## Li2CuTaSe2S2 (space group Fmm2)
HSE06 results
unit cell volume (Z = 4): 712.9 Å³

## GaAl3N4 (space group C2/m)
OFR2 results
unit-cell volume: 137.2 Å³
number of atoms in the cell: 16

## CrMoV₂ (space group Fm-3m)
r2SCAN-L results
cell volume (16 atoms): 213.6 Å³
volume per atom: 13.35 Å³

## VTiZrO₆ (space group P2₁2₁2₁)
r2SCAN+U results
cell volume V: 376.9 Å³
number of formula units Z: 4

## SnVAs₂ (space group C2/m)
r2SCAN+rVV10 results
cell volume V: 319.0 Å³
number of formula units Z: 4

## B₃N₂P (space group C222)
PBEsol results
cell volume: 184.1 Å³
number of atoms in the cell: 24

## Ni3Sn4 (space group C2/m)
MACE-MPA-0 (machine-learned potential) results
volume of the unit cell: 256.3 Å³
number of formula units Z: 2

## FeMn₂SiO₅ (space group P-1)
r2SCAN+U results
volume of the unit cell: 198.4 Å³
number of atoms in the cell: 18

## AgCsO₂ (space group Cmcm)
r²SCAN results
unit cell volume (16 atoms): 386.9 Å³

## Mg₂AgAu (space group P4/mmm)
MACE-MPA-0 (machine-learned potential) results
unit cell volume: 72.68 Å³
number of atoms in the cell: 4
volume per atom: 18.17 Å³

## TiZrPbSrO₆ (space group F-43m)
PW91 results
unit-cell volume (Z = 4): 533.4 Å³

## NbCd₂AgF₆ (space group R-3)
vdW-DF3-opt2 results
unit cell volume (hexagonal axes, Z = 3): 468.3 Å³

## vanadium antimonate (space group I4₁md)
r²SCAN results
unit cell volume (24 atoms): 264.0 Å³

## Mn₃Tl₂Se₄ (space group Fmmm)
MACE-MPA-0 (machine-learned potential) results
remark: not the ground state; doubtful: it relaxed to a cell whose proportions differ from the given one's by over 8%
conventional cell volume: 956.1 Å³
number of formula units Z: 4

## Ta₂BaLi₂O₇ (space group I4/mmm)
r2SCAN+rVV10 results
volume of the unit cell: 285.8 Å³
number of atoms in the cell: 24

## PtNaB (space group Pbam)
r²SCAN results
volume of the unit cell: 182.6 Å³
number of atoms in the cell: 12

## AuCuCl6 (space group R-3)
SevenNet-l3i5 (machine-learned potential) results
cell volume V (hexagonal axes, 24 atoms): 569.2 Å³
volume per atom: 23.72 Å³

## SnGe₃CSi₇ (space group Cm)
GFN1-xTB (tight binding) results
cell volume V: 508.9 Å³
number of formula units Z: 2

## Al₃CuPt (space group I4mm)
PBEsol results
unit cell volume (10 atoms): 142.1 Å³

## AgGe₂As₃ (space group Cc)
PBEsol results
conventional cell volume: 569.4 Å³
number of formula units Z: 4

## CsCl-type ZnY
PBE results
unit cell volume (2 atoms): 45.83 Å³

## GeTeSe₄ (space group Cmmm)
PET-OMAD-S (machine-learned potential) results
remark: doubtful: it relaxed to a cell whose proportions differ from the given one's by over 8%
cell volume (12 atoms): 313.3 Å³

## calcium nitride bromide (space group R-3m)
LDA results
unit cell volume (hexagonal axes, Z = 3): 227.9 Å³

## InTiB (space group P6₃/mmc)
r²SCAN results
unit cell volume: 174.6 Å³
number of atoms in the cell: 12